Computed values

trigonal Ag₁₄Co₁₆Mn₄TeO₄₂ [P3]; r2SCAN+U+rVV10 (remark: the magnetic order is undecided); magnetic moment: 0.16 μB per atom
rhombohedral calcium gallium arsenide CaGa₂As₂ [R3̄m], neutral As vacancy defect, As-rich; r2SCAN; formation energy: 3.18 eV
orthorhombic Sr-Au-In compound Sr₂AuIn₅ [Cmcm]; r2SCAN; unscreened plasma energy of free electrons: 3.32 eV; least unscreened plasma energy over polarisations: 2.78 eV; lowest plasmon: 10.56 eV; plasmonic quality −ε1/ε2 at 633 nm: 0.27; sunlight absorbed by an opaque piece: 37 %; daylight through a 10 nm film: 20 %
orthorhombic Ba₄Y₂Cu₅PdO₁₄ [Pmmm]; r2SCAN+U; volume: 13.5 Å³ per atom
monoclinic Na₂Cd₃GeO₆ [C2/m]; HSE06; calculated least direct gap: 2.31 eV; calculated band gap with spin-orbit coupling: 2.18 eV
orthorhombic cesium strontium bismuth oxide CsSr₂BiO₅ [Immm]; HSE06; calculated least direct gap: 2.87 eV; calculated band gap with spin-orbit coupling: 2.81 eV; calculated least direct gap with spin-orbit coupling: 2.91 eV
Mg2Ir3Zn [P63/mmc]; r2SCAN; formation energy: -0.28 eV per atom
rhombohedral Zr-Cu-Al compound Zr₃Cu₂Al₇ [R3̄m]; r2SCAN; field gradient Vzz (Cu): 0.18 ×10²¹ V/m²; field gradient's asymmetry (Cu): 0.00; quadrupole coupling size (Cu): 0.975 MHz; highest NQR line (Cu): 0.488 MHz
Ba2MgH6 [P-3m1], holes; HSE06 + spin-orbit coupling; Seebeck coefficient at 900 K (doping 1e+18 per cm³): 762 μV/K; Seebeck coefficient at 900 K (doping 1e+19 per cm³): 563 μV/K; Seebeck coefficient at 900 K (doping 1e+20 per cm³): 365 μV/K; Seebeck coefficient at 900 K (doping 1e+21 per cm³): 169 μV/K
tetragonal calcium bismuth phosphide Ca₃BiP [P4/mbm]; r2SCAN+rVV10; gap slope with pressure: 26.7 meV/GPa; calculated gap slope with log volume: -1.10 eV; calculated least direct gap slope with log volume: -1.10 eV; hydrostatic bulk modulus: 41.4 GPa
X1-lutetium monosilicate, Si self-interstitial; r2SCAN with HSE06 band edges; transition level above valence band (+4/+2): 2.96 eV; transition level below conduction band (+4/+2): 3.38 eV; transition level above valence band (+2/+1): 4.19 eV; transition level below conduction band (+2/+1): 2.16 eV; transition level above valence band (+1/0): 4.37 eV; transition level below conduction band (+1/0): 1.98 eV
SrMgAl [Pnma]; r2SCAN; field gradient Vzz (Sr): 3.19 ×10²¹ V/m²; field gradient's asymmetry (Sr): 0.33; quadrupole coupling size (Sr): 23.5 MHz; highest NQR line (Sr): 3.89 MHz; field gradient Vzz (Mg): 0.46 ×10²¹ V/m²; field gradient's asymmetry (Mg): 0.25